DFT results

Task: estimate the r2SCAN result for a (0001) slab of Zr5Pb3S in P6_3/mcm (top layer ZrS (out of Zr2S), then Zr3Pb3).
Answer: workfunction 3.6 eV

Q: What does r2SCAN give for a (311) slab of PrNi4Cd in F-43m (top layer half a plane of Ni, then Pr)?
A: The workfunction is 3.4 eV.